First-principles data

crystal; symmetry; theory; density [g/cm³]; energy above competing phases [meV/atom]; cohesive energy [eV/atom]
Ba2 Ni1 O6 Sb1; #166; DFT (r2SCAN); 6.52; 0; 5.01